First-principles data

Within SevenNet-l3i5 (machine-learned potential), La2Zr2O7 in C2/m, No. 12 is found to have a volume of the conventional unit cell (22 atoms) of 410.9 Å³.
ZrInC2 in P2/m, No. 10 was studied in PBEsol, where its volume of the conventional unit cell equals 157.8 Å³, its number of formula units Z equals 3 and its volume per atom equals 13.15 Å³.
ScNiGe in Pnma was studied in MACE-MPA-0 (machine-learned potential), where its volume of the conventional unit cell (Z = 4) equals 187.2 Å³ and its volume per atom equals 15.60 Å³.
Within optB88-vdW, CdAl in R-3m is found to have a volume of the conventional unit cell (hexagonal axes, 6 atoms) of 125.0 Å³ and a volume per atom of 20.84 Å³.
CaCu2F12 in P-4m2, No. 115 was studied in r²SCAN+rVV10, where its volume of the conventional unit cell (Z = 1) equals 196.6 Å³.
Within MACE-MPA-0 (machine-learned potential), InAl3N2As2 in Cm is found to have a volume of the conventional unit cell of 277.7 Å³ and a number of formula units Z of 2.
LaPdBi2 in P4/nmm, No. 129 was studied in PET-OMat-S (machine-learned potential), where its volume of the conventional unit cell equals 221.7 Å³, its number of atoms in the cell equals 8 and its volume per atom equals 27.71 Å³.
Within HSE03, Ti2Te in P6_3/mmc, No. 194 is found to have a volume of the conventional unit cell (Z = 2) of 118.5 Å³.
Cu6FeGeS8 in F-43m, No. 216 was studied in PBEsol, where its volume of the conventional unit cell (Z = 4) equals 1112 Å³.
CdZn3O4 in P3m1, No. 156 was studied in WC, where its volume of the conventional unit cell equals 102.5 Å³ and its number of formula units Z equals 1.
Within r2SCAN, UNi2P2 in I4/mmm, No. 139 is found to have a volume of the conventional unit cell (Z = 2) of 143.5 Å³.
Within r2SCAN, CsCaI3 in Pm-3m is found to have a volume of the conventional unit cell (5 atoms) of 235.3 Å³ and a volume per atom of 47.07 Å³.
LaAg2Si2 in I4/mmm was studied in r2SCAN, where its volume of the conventional unit cell (Z = 2) equals 197.7 Å³ and its volume per atom equals 19.77 Å³.
Within PBEsol, YPdLi4 in F-43m, No. 216 is found to have a volume of the conventional unit cell of 401.6 Å³, a number of atoms in the cell of 24 and a volume per atom of 16.73 Å³.
Nb2Ga5 in P4/mbm, No. 127 was studied in r2SCAN, where its volume of the conventional unit cell equals 238.3 Å³ and its number of atoms in the cell equals 14.
Within r2SCAN, Cd3NpO6 in R-3 is found to have a volume of the conventional unit cell (hexagonal axes, 60 atoms) of 861.6 Å³ and a volume per atom of 14.36 Å³.
Within PBE, LuIr3B2 in P6/mmm, No. 191 is found to have a volume of the conventional unit cell of 80.34 Å³ and a number of atoms in the cell of 6.
Mg3N2 in R-3c was studied in PBEsol, where its volume of the conventional unit cell (hexagonal axes, Z = 6) equals 360.4 Å³.
Within r²SCAN+rVV10, BaIn2P2 in P6_3/mmc, No. 194 is found to have a volume of the conventional unit cell (10 atoms) of 277.2 Å³ and a volume per atom of 27.72 Å³.
CsKPt in P63/mmc was studied in r²SCAN+rVV10, where its volume of the conventional unit cell equals 195.2 Å³ and its number of formula units Z equals 2.
Within r²SCAN+rVV10, C17H14ClN3O4S in P-1 is found to have a volume of the conventional unit cell (80 atoms) of 829.6 Å³ and a volume per atom of 10.37 Å³.
Within PET-OMAD-S (machine-learned potential), CaCd2Sb2 in P-3m1, No. 164 is found to have a volume of the conventional unit cell of 139.1 Å³, a number of atoms in the cell of 5 and a volume per atom of 27.83 Å³.
RbAgBr3 in I4/m was studied in PET-MAD-S 1.6 (machine-learned potential), where its volume of the conventional unit cell equals 622.6 Å³ and its number of formula units Z equals 4.
SrZnSb in C2/m, No. 12 was studied in LDA, where its volume of the conventional unit cell equals 326.3 Å³, its number of atoms in the cell equals 12 and its volume per atom equals 27.19 Å³.